{"compound": "KYMgTe3", "space_group": "Cmcm", "method": "r²SCAN+rVV10", "E_hull [meV atom⁻¹]": 31, "E_coh per atom [eV per atom]": 3.86, "volumetric mass density [g/cm^3]": 4.37, "formation energy per atom including spin-orbit coupling [eV per atom]": -1.415}
{"compound": "Na2Nb4O19Se4", "space_group": "P-1, no. 2", "method": "r²SCAN shifted to the HSE06 gap", "refractive index for 589 nm light polarised at an angle of 25° to the b-axis": 2.00, "RI at 589 nm (vibration direction 38° from a)": 2.07, "principal refractive index at 589 nm (axis inclined 37° to c)": 2.08}
{"compound": "BO3Sb", "space_group": "P-1, no. 2", "system": "sheet, 4-layer", "method": "r²SCAN+D3(BJ)", "E_vac − E_CBM [eV]": 2.62}
{"compound": "NiO8PbSe2", "space_group": "R-3, no. 148", "method": "r²SCAN+U", "Ni spin moment magnitude (with SOC) [μB]": 1.73, "total spin mag. moment incl. SO coupling [μB per formula unit]": 2.00}
{"compound": "As2CaGa2Si2", "space_group": "R-3m, no. 166", "method": "r²SCAN+rVV10, without spin-orbit coupling, over all directions", "electron effective mass [m0]": 0.30}
{"compound": "Se9V2", "space_group": "C2/c, no. 15", "system": "V 2p core level, reference: vanadium, in space group 229", "method": "DFT-r2SCAN", "binding energy below the valence band edge [eV]": 512.84, "XPS chemical shift [eV]": 0.74, "initial-state core-level shift [eV]": 0.32, "final-state contribution to the core-level shift [eV]": 0.42}
{"compound": "KS2Y", "space_group": "R-3m, no. 166", "system": "under biaxial strain of +2% in the (11-20) plane", "method": "DFT-r2SCAN", "minimum optical phonon frequency ω_min at the Γ point (imaginary modes negative) [cm⁻¹]": 94.34, "direction-averaged optical dielectric constant": 4.357, "direction-averaged n(0)": 2.087}
{"compound": "F4Nb", "space_group": "I4/mmm, no. 139", "system": "-1% [100] uniaxial strain", "expt.": "unstrained F4Nb (I4/mmm): density 4.01 g/cm³ (powder, directly observed density); unstrained F4Nb (SnF4 type, I4/mmm): c = 8.162 Å", "method": "r²SCAN+rVV10", "lattice parameter c [Å]": 7.796, "volumetric mass density [g/cm^3]": 4.387, "average nearest-neighbor distance [Å]": 1.937, "min. F–1NN distance [Å]": 1.878, "distance from fluorine to the furthest atom in its first coordination sphere [Å]": 2.036, "mean transverse strain ε_trans [%]": 0.057}
{"compound": "AlGaIn2P2Sb2", "space_group": "P1, no. 1", "method": "DFT-r2SCAN", "E_f [eV per atom]": -0.34}
{"compound": "Ca3Ga3Ge2Zn", "space_group": "P-62m, no. 189", "method": "DFT-r2SCAN", "bare conduction-electron plasma energy Ep [eV]": 3.51, "minimum Drude plasma frequency over polarization directions [eV]": 3.39, "first (lowest) plasmon energy [eV]": 13.42, "absorptance averaged over the solar spectrum in the opaque limit [%]": 40, "T_lum (film thickness 10 nm) [%]": 13, "hyperbolic bandwidth [eV]": 0.00}
{"compound": "CrTe", "space_group": "P42/mmc, no. 131", "method": "DFT-r2SCAN", "volumetric mass density [g/cm^3]": 4.93, "E_hull (compound itself excluded from the hull) [meV atom⁻¹]": 206, "E_coh per atom [eV per atom]": 3.08}
{"compound": "HfMoNb2", "space_group": "P4/mmm, no. 123", "system": "point defect Pb_{Nb}, 1 out of 16", "method": "vdW-DF3-opt2", "mean density of states in a window of roughly ±0.4 eV centred on EF [states/eV per atom]": 1.104}
{"compound": "AsBaPS8Ti", "space_group": "P3, no. 143", "method": "DFT-PBEsol", "hole eff. mass (directional harmonic avg.) [m0]": 0.954, "mixing enthalpy with respect to P-3 BaTiP2S8 and P-3 BaTiAs2S8 [meV atom⁻¹]": 1.061}
{"compound": "Ba5Sb2OSe", "space_group": "P4/mmm", "method": "r²SCAN+rVV10", "mean atomic volume [Å³ per atom]": 36.7}
{"compound": "BiBr6Ce", "space_group": "C2/m, no. 12", "method": "r²SCAN+rVV10", "Ce spin moment magnitude (with SOC) [μB]": 1.00}
{"compound": "Ni3Ti(PO4)4", "space_group": "Pm", "method": "r²SCAN+U", "elastic tensor component C46 [GPa]": -0.8}